First-principles data

crystal & space group & system & theory & result & measured \\
\hline
Nb₂B₃Cl & Cmcm & - & r²SCAN+rVV10 & net magnetization 0.00 μB/atom & - \\
Lu₂BeO₄ & P2₁ & - & DFT (r2SCAN) & mean atomic volume 11.2 Å³/atom & - \\
zinc-blende CdTe & F-43m & -2.4% biaxial strain in the (001) plane & PBE+D3(BJ)+SOC & average electron effective mass 0.05 m_e & unstrained CdTe (zincblende, F-43m): electron mass 0.11 m_e (300 K) \\
ScMn3Fe3P4 & P-6m2 & - & DFT (r2SCAN) & density 6.11 g/cc; cohesive energy per atom 4.42 eV atom⁻¹; density of states at the Fermi energy 0.32 per eV per atom & - \\
δ′-LiAl₃ & - & - & DFT (PBEsol) & mean atomic volume 16.0 Å³/atom & - \\
MoSiC₂ & P-4m2 & - & PET-OMat-S (machine-learned potential) & frequency of the lowest Γ-point optical mode (negative values denote imaginary frequencies) 210.8 cm-1 & - \\
Rh₂PbBi & P-6m2 & - & DFT (r2SCAN) & density 12.42 g/cc; cohesive energy per atom 4.17 eV atom⁻¹; density of states at the Fermi energy 0.46 per eV per atom & - \\
RbNa₂Au₃Bi₂ & P-3m1 & - & hybrid DFT (HSE06) & calculated smallest direct gap 0.35 eV & - \\